{"formula": "Rb2SrCaP2", "sg": "P-4m2", "xc": "r2SCAN", "unit cell volume (6 atoms) [Å³]": 211.2, "volume per atom [Å³]": 35.20}
{"formula": "Pt3GeSi2", "sg": "C222", "xc": "HSE12s", "remark": "doubtful", "volume of the unit cell [Å³]": 190.7, "number of formula units Z": 2}
{"formula": "Rb2K2SeS", "sg": "Pmn21", "xc": "HSE12s", "unit cell volume [Å³]": 414.0, "number of formula units Z": 2}
{"formula": "scandium monotelluride", "sg": "Fm-3m", "xc": "r2SCAN", "unit cell volume [Å³]": 203.9, "number of formula units Z": 4}
{"formula": "ScZnIn2", "sg": "Cmcm", "xc": "PET-OMat-S (machine-learned potential)", "volume of the unit cell (Z = 4) [Å³]": 338.6, "volume per atom [Å³]": 21.16}
{"formula": "zirconium germanate", "sg": "P-4m2", "xc": "PBE", "unit cell volume [Å³]": 65.67, "number of formula units Z": 1}
{"formula": "Ga2NP", "sg": "R3m", "xc": "PBE", "unit cell volume (hexagonal axes, 12 atoms) [Å³]": 194.0, "volume per atom [Å³]": 16.16}
{"formula": "Cd2Si2AsN3", "sg": "C2", "xc": "PET-OMat-S (machine-learned potential)", "remark": "doubtful: it relaxed to a cell whose proportions differ from the given one's by over 8%", "unit cell volume [Å³]": 249.4, "number of formula units Z": 2}
{"formula": "BaCl2", "sg": "I41/amd", "xc": "r2SCAN+rVV10", "volume of the conventional unit cell [Å³]": 532.6, "number of formula units Z": 4, "volume per atom [Å³]": 44.38}
{"formula": "In2GaP2Sb", "sg": "I-4m2", "xc": "r2SCAN", "unit-cell volume [Å³]": 319.0, "number of formula units Z": 2}
{"formula": "SrPbTi2O6", "sg": "Pmm2", "xc": "PBE", "volume of the conventional unit cell [Å³]": 138.9, "number of atoms in the cell": 10}
{"formula": "Na2HgGeS4", "sg": "I-42m", "xc": "PBEsol", "cell volume (Z = 2) [Å³]": 399.6}
{"formula": "RbMoO2", "sg": "R-3m", "xc": "r2SCAN+U", "unit cell volume (hexagonal axes, Z = 3) [Å³]": 177.5}
{"formula": "(HF)3(NF3)", "sg": "P1", "xc": "r2SCAN+rVV10", "unit cell volume (Z = 1) [Å³]": 106.5}
{"formula": "In2Cu3Sn2", "sg": "C2/m", "xc": "PET-OMat-S (machine-learned potential)", "remark": "doubtful", "unit cell volume [Å³]": 280.5, "number of formula units Z": 2, "volume per atom [Å³]": 20.03}
{"formula": "B3C3N2", "sg": "P-6m2", "xc": "r2SCAN", "unit-cell volume [Å³]": 156.3, "number of formula units Z": 2, "volume per atom [Å³]": 9.770}
{"formula": "FeNi5Pt6", "sg": "Cmmm", "xc": "r2SCAN", "unit-cell volume (Z = 2) [Å³]": 318.0}
{"formula": "hexagonal gadolinium oxide", "sg": "P-3m1", "xc": "LDA+U", "volume of the unit cell (5 atoms) [Å³]": 68.10}
{"formula": "HfWC", "sg": "P3m1", "xc": "PBE", "unit cell volume [Å³]": 42.44, "number of atoms in the cell": 3}
{"formula": "CsBrF6", "sg": "R-3", "xc": "r2SCAN", "cell volume V (hexagonal axes, Z = 3) [Å³]": 431.3}
{"formula": "LiZr3Cd3TlB4", "sg": "P3m1", "xc": "r2SCAN", "unit cell volume (Z = 1) [Å³]": 192.8, "volume per atom [Å³]": 16.07}
{"formula": "Rb3LiTh2Te6", "sg": "C2/m", "xc": "r2SCAN+rVV10", "unit cell volume [Å³]": 920.9, "number of atoms in the cell": 24, "volume per atom [Å³]": 38.37}
{"formula": "Cd5In3", "sg": "P3m1", "xc": "PET-OMat-S (machine-learned potential)", "remark": "doubtful: it relaxed to a cell whose proportions differ from the given one's by over 8%", "conventional cell volume [Å³]": 200.6, "number of atoms in the cell": 8}
{"formula": "In2Ga3As5", "sg": "Cm", "xc": "PBEsol", "conventional cell volume [Å³]": 496.0, "number of formula units Z": 2}